Simulation summary

We ran r²SCAN on LuNbO$_4$ (lutetium orthoniobate) [Cmc2$_1$, #36] and found that its unit cell volume (24 atoms) is 312.1 Å³.